compound & symmetry & functional & result & expt. \\
\hline
tetragonal Ba8Sb5Cl & I-4 & r2SCAN+rVV10 & energy above the ground-state hull 17 meV per atom; cohesive energy 3.88 eV/atom; ρ 5.16 g/cm^3; SOC-corrected formation energy -1.517 eV/atom & - \\
orthorhombic Sr2BN2Cl & Pnma & r2SCAN & energy above the ground-state hull 0.0 meV per atom; cohesive energy 5.15 eV/atom; ρ 3.46 g/cm^3 & Sr2BN2Cl (orthorhombic): density = 3.501 g/cm³ (X-ray density) \\